First-principles data

Q: What does r2SCAN with spin–orbit coupling give for monoclinic Co₅RbS₈ (C2/m, #12)?
A: The valence spin splitting is 0.00 meV, the valence spin splitting coefficient α is 0.00 eV Å, the conduction spin splitting is 0.00 meV and the conduction spin splitting coefficient α is 0.00 eV Å.

Q: What does r2SCAN with spin–orbit coupling give for trigonal Tl₃ScP₂O₈ (P-3m1, #164)?
A: The valence spin splitting is 0.00 meV, the valence spin splitting coefficient α is 0.00 eV Å, the conduction spin splitting is 0.00 meV and the conduction spin splitting coefficient α is 0.00 eV Å.